Computed values

Suzuki-type Li6MgCl8 (Fm-3m, no. 225)
functional: HSE
cell volume: 1088 Å³
number of atoms in the cell: 60
volume per atom: 18.13 Å³

MgLa2Al (P4/mmm, no. 123)
functional: HSE
cell volume: 117.9 Å³
number of formula units Z: 1

ZrNb2Fe9 (R-3m, no. 166)
functional: r²SCAN
cell volume (hexagonal axes): 490.7 Å³
number of atoms in the cell: 36

RhCuAl4 (C2/m, no. 12)
functional: PET-OMat-S (machine-learned potential)
cell volume (Z = 2): 171.6 Å³
volume per atom: 14.30 Å³